When C2/c BiO2(111) on F-43m BeS(110) is calculated with r2SCAN+rVV10, the ideal work of separation (W_sep) is 1.67 J/m², the minimum interfacial distance is 1.55 Å and the dipole potential step across the interface is -0.129 eV.

We ran r2SCAN+rVV10 with HSE06 band edges on NdS2(010) [P21/c] on a Ge(100) [Fd-3m] substrate, coincidence cell 2 (remark: 4f levels left out) and found that its valence band offset Ev(film) − Ev(substrate) is -0.935 eV and its conduction band offset Ec(film) − Ec(substrate) is -0.589 eV.

When At2AuRb3 in #71 is calculated with r2SCAN+rVV10, the E_form is -1.05 eV per atom.

When NiRhY2 in #225 is calculated with r2SCAN meta-GGA, the volume per atom is 19.6 A^3/atom.